{"compound": "Ir", "space_group": "P63/mmc, No. 194", "method": "DFT-PBE", "cell volume [Å³]": 58.09, "number of atoms in the cell": 4}
{"compound": "fcc Fe", "space_group": "Fm-3m", "method": "EAM (force field)", "unit-cell volume [Å³]": 46.88, "number of atoms in the cell": 4}
{"compound": "Hf3N6Ti2W", "space_group": "C2/m, No. 12", "method": "DFT-PBEsol", "volume of the unit cell (24 atoms) [Å³]": 251.6}
{"compound": "BeMg2Se4Zn", "space_group": "I-42m, No. 121", "method": "PET-MAD-S 1.6+D3(BJ) (machine-learned potential)", "volume of the conventional unit cell (Z = 2) [Å³]": 360.0}
{"compound": "TlZr", "space_group": "P4/nmm, No. 129", "method": "DFT-PBEsol", "cell volume [Å³]": 91.29, "number of formula units Z": 2, "volume per atom [Å³]": 22.82}
{"compound": "O4PtSe", "space_group": "Cmcm, No. 63", "method": "PBEsol+U", "cell volume (Z = 4) [Å³]": 281.0}
{"compound": "Ca4O3", "space_group": "P-43m, No. 215", "method": "DFT (LDA)", "volume of the conventional unit cell (7 atoms) [Å³]": 139.9}
{"compound": "Mg3MnO4", "space_group": "Pm-3m, No. 221", "method": "rigid-ion Morse (force field)", "unit-cell volume [Å³]": 79.05, "number of atoms in the cell": 8}
{"compound": "Al3ZnZr2", "space_group": "R-3m, No. 166", "method": "r²SCAN+SOC", "unit cell volume (hexagonal axes) [Å³]": 310.8, "number of atoms in the cell": 18}
{"compound": "AuCu2Mg", "space_group": "I4/mmm, No. 139", "method": "TPSS", "unit cell volume [Å³]": 115.9, "number of formula units Z": 2, "volume per atom [Å³]": 14.49}
{"compound": "Mg3NSb", "space_group": "P-3m1, No. 164", "method": "DFT-r2SCAN", "volume of the unit cell [Å³]": 423.5, "number of atoms in the cell": 25}
{"compound": "Li3SSbSe3", "space_group": "R3m, No. 160", "method": "r²SCAN0", "cell volume V (hexagonal axes, 24 atoms) [Å³]": 741.6}
{"compound": "CaPdIn2", "space_group": "Cmcm", "method": "MACE-MPA-0 (machine-learned potential)", "volume of the conventional unit cell (Z = 4) [Å³]": 373.1}
{"compound": "hcp Pd", "space_group": "P63/mmc, No. 194", "method": "DFT (LDA)", "volume of the conventional unit cell (2 atoms) [Å³]": 28.52}
{"compound": "BaYFe2O5", "space_group": "Pmma", "method": "r²SCAN+U", "volume of the unit cell (18 atoms) [Å³]": 234.7, "volume per atom [Å³]": 13.04}
{"compound": "AlAs4Ga3", "space_group": "Amm2, No. 38", "method": "DFT (LDA)", "volume of the unit cell [Å³]": 355.1, "number of atoms in the cell": 16}